Computed values

At the UppASD on a fit to orders in HSE06 level, brownmillerite Ca2FeAlO5 shows a Néel temperature used in the spin-dynamics simulation of 520 K, a maximum magnon frequency ν_max (T = 300 K) of 15.9 THz and a linewidth of the highest-frequency magnons at 300 K of 1.5 THz.